- orthorhombic CrPd₄Pt [Pmmm]: r2SCAN (ρλ)_max (worst transport axis) 11.5 ×10⁻¹⁶ Ω m²
- YNiRuSi2 [I-4m2]: r2SCAN (ρλ)_max (worst transport axis) 17.0 ×10⁻¹⁶ Ω m²
- monoclinic In₄La₂Sc₃ [P2₁/c]: r2SCAN (ρλ)_max (worst transport axis) 83.9 ×10⁻¹⁶ Ω m²
- hexagonal Au₂Ca₃PdSn₃ [P6̄2m]: r2SCAN (ρλ)_max (worst transport axis) 18.0 ×10⁻¹⁶ Ω m²
- Zr2Cu [I4/mmm]: r2SCAN (ρλ)_max (worst transport axis) 22.2 ×10⁻¹⁶ Ω m²
- Ti6VBi2 [P-62m]: r2SCAN (ρλ)_max (worst transport axis) 38.6 ×10⁻¹⁶ Ω m²
- trigonal Al₂Si₂Yb [P3̄m1]: r2SCAN (ρλ)_max (worst transport axis) 40.2 ×10⁻¹⁶ Ω m²
- tetragonal Nb₅RhTa₄ [P4/mmm]: r2SCAN (ρλ)_max (worst transport axis) 13.4 ×10⁻¹⁶ Ω m²